First-principles data

According to DFT-r2SCAN, orthorhombic Al2GeSe4 [Cccm, No. 66] has a density of 4.34 g/cm³. According to r2SCAN+rVV10, Ca3TeO6 [Pna21] (no spin) has a density of 4.16 g/cm³ and a cohesive energy of 5.24 eV/atom. At the DFT-HSE06 level, tetragonal Fr4FeSbCl12 [P4/mmm, No. 123] shows a sizes of the largest moments within atomic spheres (Fe) of 4.13 μB. At the DFT-PBEsol level, monoclinic Cd2HgIn3Sb3S3 [Cm, No. 8] shows a formation energy of -0.24 eV/atom. At the DFT-HSE06 level, tetragonal ZnSe [P42/mnm, No. 136] shows a calculated band gap of 2.56 eV. Measurements on ZnSe (F-43m) find a band gap of 2.7 eV (p-type). At the DFT-r2SCAN level, melt-quenched amorphous Si0.53Al0.47O1.115N0.434 (remark: a learned potential made the glass) shows a static dielectric constant of 6.907. According to DFT-r2SCAN, orthorhombic Rb2O2 [Immm, No. 71] has a mean phonon frequency (Rb) of 93 cm-1 and a mean phonon frequency (O) of 313 cm-1. At the SCAN level, rhombohedral NaAlSnPbO6 [R3, No. 146] (remark: doubtful) shows a hole mass (harmonic mean over directions) of 3.113 m_e. At the the study of adsorption in HSE06+D4 (starting from r2SCAN's structures) level, a tetragonal Ba2SrB18(110) slab [P4/mmm, No. 123] shows an adsorption energy of O by HSE06+D4 of -2.35 eV, an adsorption energy of S by HSE06+D4 of -3.20 eV and an adsorption energy of O less that of S by HSE06+D4 of 0.857 eV. According to DFT-r2SCAN, hexagonal Sc5AlSn3 [P63/mcm, No. 193] has a mean field temperature of 74 K and a Curie Weiss temperature of 51 K. At the DFT-HSE06 level, rhombohedral SrBiF6 [R-3m, No. 166] shows a sizes of the largest moments within atomic spheres (Bi) of 0.15 μB and a sizes of the largest moments within atomic spheres (F) of 0.12 μB. According to r2SCAN+rVV10, I41md NbP(001)/Im-3m Nb(100) has a shortest distance across of 2.70 Å.